DFT results

Calculations on GeLaZn [P-6m2, No. 187] with DFT (r2SCAN) yield a product of resistivity and electron mean free path along the least favourable axis of 21.1 ×10⁻¹⁶ Ω m².

With DFT (r2SCAN), we obtain for Co2InTi [P4/mmm, No. 123] a product of resistivity and electron mean free path along the least favourable axis of 36.0 ×10⁻¹⁶ Ω m².

With DFT (r2SCAN), we obtain for Ge2IrRuY [I-4m2, No. 119] a product of resistivity and electron mean free path along the least favourable axis of 21.4 ×10⁻¹⁶ Ω m².

Calculations on TiV2Ni [P4mm] with DFT (r2SCAN) yield a product of resistivity and electron mean free path along the least favourable axis of 14.2 ×10⁻¹⁶ Ω m².

Calculations on FeNi6Al3 [P21/m] with DFT (r2SCAN) yield a product of resistivity and electron mean free path along the least favourable axis of 18.9 ×10⁻¹⁶ Ω m² and a transport spin polarization P_t of 56 %.

With DFT (r2SCAN), we obtain for Al4Au3InY2 [P-4m2, No. 115] a product of resistivity and electron mean free path along the least favourable axis of 29.7 ×10⁻¹⁶ Ω m².

With DFT (r2SCAN), we obtain for LaMg6Ni6 [Immm, No. 71] a product of resistivity and electron mean free path along the least favourable axis of 26.5 ×10⁻¹⁶ Ω m².

Calculations on CuPdRu2Sc4 [R-3m, No. 166] with DFT (r2SCAN) yield a product of resistivity and electron mean free path along the least favourable axis of 14.1 ×10⁻¹⁶ Ω m².